Simulation summary

CaCu6Sb4 (P-6)
functional: r2SCAN
Fermi-level density of states g(EF) in the presence of SOC: 0.37 per eV per atom